Calculated properties

r2SCAN with HSE06 band edges predicts that a B antisite on the S site (BS) in Sr3B2S6 (space group C2/c) (Wyckoff position 8f (0.22, 0.31, 0.78), at the chemical potential limit most favorable to the defect) (remark: further charges may be stable) has a defect formation energy at mid-gap of 4.52 eV. r²SCAN gives the Hf-Ir-Al compound HfIr2Al3 (space group Pmc21) a shear modulus μ of 80.8 GPa, a modulus of elasticity of 211 GPa, a Poisson ratio of 0.31, a density of 11.4 g/cm³, a hydrostatic bulk modulus of 177 GPa and an A_U of 0.11.